{"compound": "orthorhombic YbNiIn2", "space_group": "Cmcm", "system": "uniaxial strain ε = -3% along [010]", "method": "DFT-r2SCAN", "longitudinal stress in uniaxial tension (+) or compression (−) [GPa]": -2.405}